DFT results

According to PET-OMat-S (machine-learned potential), NbSn₄ [I4̄2m, #121] has a volume of the unit cell of 260.2 Å³, a number of formula units Z of 2 and a volume per atom of 26.02 Å³.

At the vdW-DF-cx level, MoRu₂IrAl₂ [I4mm, #107] shows a volume of the unit cell of 331.6 Å³ and a number of formula units Z of 4.

At the DFT (PBEsol) level, LaLu₅Ru₄Ni₂ [I4/mmm, #139] shows a volume of the unit cell (24 atoms) of 434.5 Å³.

At the r2SCAN meta-GGA level, Li5Co3N3 [P-62m] shows a volume of the unit cell (Z = 1) of 125.1 Å³ and a volume per atom of 11.37 Å³.

At the r2SCAN meta-GGA level, HfPdZnAl [F4̄3m, #216] shows a volume of the unit cell of 257.6 Å³, a number of atoms in the cell of 16 and a volume per atom of 16.10 Å³.

At the MACE-MPA-0 (machine-learned potential) level, YCoRuGe₂ [I4̄m2, #119] shows a volume of the unit cell (10 atoms) of 170.7 Å³.

According to r2SCAN+D3(BJ), HfSnS₂Se₂ [P3̄m1, #164] has a volume of the unit cell of 143.7 Å³ and a number of formula units Z of 1.

According to DFT (PBE), corundum-type In₂O₃ has a volume of the unit cell (hexagonal axes, Z = 6) of 403.0 Å³.